Simulation summary

r²SCAN+U shifted to the HSE06 gap run on trigonal RbVS2O8 (space group P-3, No. 147) finished: refractive index n (λ → ∞) = 1.64, ε_inf = 2.70, refractive index n (λ = 589 nm) = 1.66, optical anisotropy Δn in the long-wavelength limit = 0.004, refractive-index anisotropy at 589 nm = 0.007, Abbe's number = 40
r²SCAN+U+rVV10 shifted to the HSE06 gap run on monoclinic FeCo5O12 (space group C2/m, No. 12) finished: refractive index n (λ → ∞) = 2.91, ε_inf = 8.48, refractive index n (λ = 589 nm) = 3.50, optical anisotropy Δn in the long-wavelength limit = 0.749, refractive-index anisotropy at 589 nm = 1.137, direct optical absorption onset E_onset at 1 μm⁻¹ = 2.21 eV
r²SCAN+rVV10 shifted to the HSE06 gap run on Ba2CdAsP (space group Cmc21) finished: refractive index n (λ → ∞) = 3.01, ε_inf = 9.05, refractive index n (λ = 589 nm) = 3.66, optical anisotropy Δn in the long-wavelength limit = 0.034, refractive-index anisotropy at 589 nm = 0.136, direct optical absorption onset E_onset at 1 μm⁻¹ = 1.42 eV
r²SCAN shifted to the HSE06 gap run on HgZnPdF6 (space group P-31c) finished: refractive index n (λ → ∞) = 1.68, ε_inf = 2.84, refractive index n (λ = 589 nm) = 1.72, optical anisotropy Δn in the long-wavelength limit = 0.036, refractive-index anisotropy at 589 nm = 0.037, Abbe's number = 26
r²SCAN shifted to the HSE06 gap run on rhombohedral AlRb2CsF6 (space group R-3m, No. 166) finished: refractive index n (λ → ∞) = 1.41, ε_inf = 1.99, refractive index n (λ = 589 nm) = 1.42, optical anisotropy Δn in the long-wavelength limit = 0.002, refractive-index anisotropy at 589 nm = 0.002, Abbe's number = 100
r²SCAN+rVV10 shifted to the HSE06 gap run on rhombohedral Bi6AtO12 (space group R-3, No. 148) finished: refractive index n (λ → ∞) = 2.60, ε_inf = 6.76, refractive index n (λ = 589 nm) = 2.32, optical anisotropy Δn in the long-wavelength limit = 0.252, refractive-index anisotropy at 589 nm = 0.054, direct optical absorption onset E_onset at 1 μm⁻¹ = 1.22 eV
r²SCAN+rVV10 shifted to the HSE06 gap run on monoclinic CsI2 (space group C2/m, No. 12) finished: refractive index n (λ → ∞) = 2.36, ε_inf = 5.55, optical anisotropy Δn in the long-wavelength limit = 1.594, refractive-index anisotropy at 589 nm = 3.767, direct optical absorption onset E_onset at 1 μm⁻¹ = 2.03 eV, computed offset of the absorption onset above the band gap = 0.04 eV
r²SCAN shifted to the HSE06 gap run on Ce(CN2)F (space group Cmcm) finished: refractive index n (λ → ∞) = 1.93, ε_inf = 3.71, refractive index n (λ = 589 nm) = 1.96, optical anisotropy Δn in the long-wavelength limit = 0.340, refractive-index anisotropy at 589 nm = 0.360, Abbe's number = 38
r²SCAN shifted to the HSE06 gap run on K3CeNp2O9 (space group Cm) finished: refractive index n (λ → ∞) = 2.05, ε_inf = 4.19, refractive index n (λ = 589 nm) = 2.12, optical anisotropy Δn in the long-wavelength limit = 0.035, refractive-index anisotropy at 589 nm = 0.057, Abbe's number = 15
r²SCAN shifted to the HSE06 gap + SOC run on cubic Bi3TlF10 (space group Fm-3m, No. 225) finished: refractive index n (λ → ∞) = 1.87, ε_inf = 3.49, refractive index n (λ = 589 nm) = 1.91, Abbe's number = 27, direct optical absorption onset E_onset at 1 μm⁻¹ = 4.91 eV, computed offset of the absorption onset above the band gap = 0.02 eV
r²SCAN+rVV10 shifted to the HSE06 gap run on orthorhombic PtSe2 (space group Pbca, No. 61) finished: refractive index n (λ → ∞) = 3.21, ε_inf = 10.3, refractive index n (λ = 589 nm) = 3.86, optical anisotropy Δn in the long-wavelength limit = 0.719, refractive-index anisotropy at 589 nm = 0.941, direct optical absorption onset E_onset at 1 μm⁻¹ = 2.11 eV
r²SCAN shifted to the HSE06 gap run on monoclinic NaBe2BO3F2 (space group C2, No. 5) finished: refractive index n (λ → ∞) = 1.45, ε_inf = 2.10, refractive index n (λ = 589 nm) = 1.46, optical anisotropy Δn in the long-wavelength limit = 0.053, refractive-index anisotropy at 589 nm = 0.055, Abbe's number = 97
r²SCAN shifted to the HSE06 gap run on orthorhombic HfInCuS3 (space group Cmcm, No. 63) finished: refractive index n (λ → ∞) = 3.08, ε_inf = 9.46, refractive index n (λ = 589 nm) = 3.49, optical anisotropy Δn in the long-wavelength limit = 0.131, refractive-index anisotropy at 589 nm = 0.241, direct optical absorption onset E_onset at 1 μm⁻¹ = 1.68 eV
r²SCAN+U shifted to the HSE06 gap run on monoclinic CoBaO3 (space group C2, No. 5) finished: refractive index n (λ → ∞) = 2.58, ε_inf = 6.67, refractive index n (λ = 589 nm) = 3.05, optical anisotropy Δn in the long-wavelength limit = 0.188, refractive-index anisotropy at 589 nm = 0.145, direct optical absorption onset E_onset at 1 μm⁻¹ = 2.33 eV
r²SCAN+U shifted to the HSE06 gap run on monoclinic CrMnLi2O4 (space group C2/c, No. 15) finished: refractive index n (λ → ∞) = 2.05, ε_inf = 4.21, refractive index n (λ = 589 nm) = 2.11, optical anisotropy Δn in the long-wavelength limit = 0.152, refractive-index anisotropy at 589 nm = 0.169, Abbe's number = 22
r²SCAN shifted to the HSE06 gap run on orthorhombic YOF (space group Fddd, No. 70) finished: refractive index n (λ → ∞) = 1.72, ε_inf = 2.94, refractive index n (λ = 589 nm) = 1.73, optical anisotropy Δn in the long-wavelength limit = 0.033, refractive-index anisotropy at 589 nm = 0.035, Abbe's number = 59 [experimental value: YOF (orthorhombic): refractive index = 1.76 (at 589 nm)]